Computed values

At the HSE06 level, orthorhombic FePd$_4$Au (space group Pmmm) shows a net moment per formula unit of 4.30 μB.
At the r2SCAN level, trigonal Rb$_3$LiSb$_4$O$_{12}$ (space group P3) shows a net moment per formula unit of 0.00 μB.
According to AM05, HfMn2Hg3 (space group P4/mmm) has a net moment per formula unit of 0.00 μB.
At the r2SCAN level, rhombohedral RbSr$_3$BiO$_6$ (space group R$\bar{3}$c) shows a net moment per formula unit of 0.00 μB.
At the r2SCAN level, rhombohedral Zn$_4$SeS$_3$ (space group R3m) shows a net moment per formula unit of 0.00 μB.
At the r2SCAN level, LiHf3N4 (space group Pm-3m) shows a net moment per formula unit of 0.00 μB.
At the r2SCAN+rVV10 level, As9F (space group P3) shows a net moment per formula unit of 0.00 μB.
At the r2SCAN level, tetragonal YFe$_2$Ge$_2$ (space group I4/mmm) shows a net moment per formula unit of 5.27 μB.